First-principles data

La5MgCu4 (space group P4/mmm) by r2SCAN meta-GGA => plasma frequency 4.26 eV, rms Fermi velocity 4.58 ×10⁵ m/s, resistivity times mean free path 13.6 ×10⁻¹⁶ Ω m², lowest plasma frequency 3.65 eV, highest plasma frequency 4.53 eV, resistivity times mean free path along best axis 11.9 ×10⁻¹⁶ Ω m²
BaP2 (space group P21/c), holes by HSE06 with spin–orbit coupling => highest power factor over relaxation time (300 K) 13 ×10¹⁰ W/(m K² s), highest power factor over relaxation time (600 K) 35 ×10¹⁰ W/(m K² s), highest power factor over relaxation time (900 K) 50 ×10¹⁰ W/(m K² s)
ordered In0.875Al0.125Sb (space group F-43m, #216) by r²SCAN with spin–orbit coupling => valence spin splitting 0.00 meV, conduction spin splitting 0.00 meV
Co2 Ir1 Ni8 (space group C2/m, #12) by r2SCAN meta-GGA => magnetisation 1.01 T, spin polarisation at Fermi level -68 %
double perovskite Sr2GdSbO6, at 600 K by r2SCAN meta-GGA => lattice thermal conductivity (a) 1.8 W/(m K), lattice thermal conductivity (b) 1.8 W/(m K), lattice thermal conductivity (c) 1.7 W/(m K)
Cu4S3I (space group Pmn21) by r²SCAN+rVV10 => bulk modulus 78 GPa
(100)-oriented La2 Mg1 O4 surface (space group Cmce, #64) by r2SCAN meta-GGA (remark: may be polar) => surface energy 2.37 J/m2
Ag4 La1 Mg1 Zn2 (space group R-3m, #166) by r2SCAN meta-GGA => mean Bader charge (La) 1.55 e, mean Bader charge (Mg) 1.56 e, mean Bader charge (Ag) -0.80 e, mean Bader charge (Zn) 0.04 e
inverse spinel Zn2SnO4 (space group Imma), Zn vacancy, site 4c at 0.25 0.25 0.25 by r²SCAN with HSE06 band edges (remark: further charges may be stable) => emission width at 300 K (electron capture at charge -1) 0.56 eV
Cs1 Te3 Y1 Zn1 (space group Cmcm, #63) by r²SCAN+rVV10 => distance to the next valence band 0.13 eV
Ba3 Mg2 (space group P-3m1, #164) by AM05 => volume 47.2 Å³/atom
In6GaAs3Sb4 (space group Cm) by SOGGA => lowest optical phonon at the zone centre (negative if imaginary) 30.19 cm⁻¹
CuTaO3F (space group P-1) by r²SCAN+U => mean Bader basin volume (Cu) 10.3 Å³, mean Bader basin volume (Ta) 9.5 Å³, mean Bader basin volume (O) 14.0 Å³, mean Bader basin volume (F) 13.0 Å³
Y2MoFe3 (space group R-3m) by r2SCAN meta-GGA => largest atomic moment 2.59 μB, magnetisation 0.00 T, size of the spin polarisation at Fermi level 0.00 %, lead of parallel spins over the best other order -138 meV per magnetic atom
BaMg2Sb2 (0001) grown on ScF3 (100) by r²SCAN+rVV10 => work of separation 0.73 J/m², shortest distance across 1.88 Å, interface dipole -1.15 eV
SbSe2 (space group C2/m), (20-1) surface, ending in Se over Se and Sb, from the bulk band edges by HSE06 hybrid DFT => surface electron affinity 4.21 eV
S2 Se4 V2 W1 (space group P3m1, #156) by r²SCAN+D3(BJ) => lattice constant a 3.262 Å, lattice constant c 19.54 Å, density 6.142 g/cm³, mean distance to the nearest neighbour 2.456 Å, shortest distance from W to its first shell of neighbours 2.427 Å, longest distance from W to its first shell of neighbours 2.427 Å
LaNiGa2Al4 (space group P4/mmm) by r2SCAN meta-GGA => bulk modulus 97 GPa
Al1 W3 (space group Pm-3n, #223) by r2SCAN meta-GGA => bulk modulus 268 GPa
Cd1 Cu2 Ge1 S2 Se2 (space group C2, #5), N on the Se site, in the growth that favours it most by r²SCAN with HSE06 band edges => formation energy with Fermi level in mid gap 2.75 eV
Al1 Au1 N2 Ti4 (space group P-6m2, #187) by r2SCAN meta-GGA => electrons per atom (filled shells, Ti 3d) 2.7, band centre from the Fermi level (filled shells, Ti 3d) -2.51 eV, electrons per atom (filled shells, Au 5d) 9.6, band centre from the Fermi level (filled shells, Au 5d) -4.97 eV, electrons per atom (filled shells, Al 3p) 2.4, band centre from the Fermi level (filled shells, Al 3p) -2.87 eV
C10H8Br2CdN2 (space group C2/c, #15) by r²SCAN+rVV10 => electron density of states mass 4.5 m_e, effective density of conduction states at 300 K 2.4e+20 per cm³, distance to the next conduction band 0.49 eV, hole mass 5.9 m_e, hole density of states mass 12 m_e, effective density of valence states at 300 K 9.9e+20 per cm³
Hf2GeAs (space group R-3m) by r2SCAN meta-GGA => mean interband ε2 from 800 to 2500 nm 8.1
InNi2Si2 (space group I4/mmm), on the lattice of MgNi2Si2 by HISS => density of states within about 0.2 eV of the Fermi level 0.396 states/eV per atom